Computed values

tetragonal Mg2Pt5Cu in I4/mmm | r²SCAN | ab-plane electron-phonon resistivity at 300 K: 9.809 μΩ cm | phonon-limited electrical resistivity ρc at 300 K: 10.72 μΩ cm | e-ph coupling constant: 0.320 | electronic MFP λe (T = 300 K): 10.76 nm